Computed values

r²SCAN predicts that Cs2TlSc3F12 (R-3m) has an electrons per atom (filled shells, Cs 5p) of 6.0, a band centre from the valence band top (filled shells, Cs 5p) of -5.79 eV, an electrons per atom (filled shells, Tl 6s) of 1.9, a band centre from the valence band top (filled shells, Tl 6s) of -1.48 eV, an electrons per atom (filled shells, Tl 6p) of 0.4 and a band centre from the valence band top (filled shells, Tl 6p) of -2.81 eV.
r²SCAN predicts that Y3Sc5 (Pmm2) has an electrons per atom (filled shells, Y 4d) of 2.2, a band centre from the Fermi level (filled shells, Y 4d) of -1.04 eV, an electrons per atom (filled shells, Sc 3d) of 1.8 and a band centre from the Fermi level (filled shells, Sc 3d) of -0.91 eV.
r²SCAN+rVV10 predicts that triclinic C8H14N4S (P-1, #2) has an electrons per atom (filled shells, C 2p) of 2.8, a band centre from the valence band top (filled shells, C 2p) of -5.14 eV, an electrons per atom (filled shells, H 1s) of 0.7, a band centre from the valence band top (filled shells, H 1s) of -5.27 eV, an electrons per atom (filled shells, N 2p) of 3.3 and a band centre from the valence band top (filled shells, N 2p) of -5.42 eV.
r²SCAN predicts that cubic Y3SnB (Pm-3m, #221) has an electrons per atom (filled shells, B 2p) of 2.6 and a band centre from the Fermi level (filled shells, B 2p) of -1.26 eV.